First-principles data

RuIrO₄ [Cmmm] by PBEsol+DMFT at 600 K, paramagnetic → DFT+DMFT mass enhancement factor 1.26, Sommerfeld parameter γ per f.u. in dynamical mean-field theory (DMFT) 11.2 mJ/(mol K²), equal-time local moment from DMFT 1.505 μB, long-lived local magnetic moment (DMFT) 0.35 μB, paramagnetic DMFT band gap 0.0 eV